We ran DFT (r2SCAN) on LiNpSb$_2$O$_8$ (Cmmm) and found that its J$_s$ is 0.15 T.
When InGa3N2As2 (P3m1) is calculated with DFT (r2SCAN), the formation enthalpy is -0.2 eV/atom.
We ran rVV10 on Nb substituting for Pt (NbPt) (next to 3 Se and 3 Te) in ordered PtSe$_{1.2}$Te$_{0.8}$ (P$\bar{3}$m1) (site fraction 1/20) and found that its DOS within ~0.4 eV of E$_F$ is 0.408 states/eV per atom.
When Ca$_2$NiAu$_3$Al$_4$ (P$\bar{4}$m2) is calculated with DFT (r2SCAN), the DOS at E$_F$ is 0.46 per eV per atom.
When NiCuSi$_2$ (P4$_2$/nmc) is calculated with DFT (r2SCAN), the density is 5.90 g/cm³, the energy above the lowest-energy combination of other phases is 14 meV per atom, the cohesive energy per atom is 4.74 eV/atom and the DOS(E$_F$) is 0.21 per eV per atom.
We ran r²SCAN+rVV10 on Ta2VS6 (C2/m) and found that its tantalum 5d occupation number per atom is 3.6, its vanadium 3d occupation number per atom is 3.8, its vanadium 3d band centre (filled states only, Fermi level at zero) is -1.97 eV, its sulfur 3p occupation number per atom is 4.5 and its sulfur 3p band centre (filled states only, Fermi level at zero) is -3.54 eV.
We ran DFT (r2SCAN) on Ni$_3$IrGe$_4$ (Pm) and found that its nickel 3d occupation number per atom is 8.9, its nickel 3d band centre (filled states only, Fermi level at zero) is -2.39 eV, its iridium 5d occupation number per atom is 8.1, its iridium 5d band centre (filled states only, Fermi level at zero) is -3.41 eV, its germanium 4s occupation number per atom is 1.5 and its germanium 4s band centre (filled states only, Fermi level at zero) is -9.20 eV.
We ran DFT (r2SCAN) on La5Sn2As (I4/mcm) and found that its product of resistivity and electron mean free path along the least favourable axis is 41.1 ×10⁻¹⁶ Ω m² and its transport spin polarisation is 24 %.
When HfFePt$_2$ (I4/mmm) is calculated with DFT (r2SCAN), the hafnium 5d occupation number per atom is 3.1, the hafnium 5d band centre (filled states only, Fermi level at zero) is -3.30 eV, the iron 3d occupation number per atom is 6.6, the iron 3d band centre (filled states only, Fermi level at zero) is -2.91 eV, the platinum 5d occupation number per atom is 8.9 and the platinum 5d band centre (filled states only, Fermi level at zero) is -4.02 eV.
We ran DFT (r2SCAN) on Rb2SiF6 (Fm-3m) and found that its ε$_s$ is 5.
When monolayer GaTe on Au(111) is calculated with r²SCAN+rVV10, the unrelaxed work of adhesion is 0.641 J/m², the interfacial spacing is 2.777 Å, the work function Φ of the contact is 5.117 eV and the vacuum level change (sheet-covered minus bare surface) is -0.963 eV.
When Pm on Au's site in AuAlTe2 (Ibam) (in the growth that favours it most) is calculated with r²SCAN+rVV10 with HSE06 band edges (remark: further charges may be stable), the defect formation enthalpy with the Fermi energy at midgap is 2.22 eV.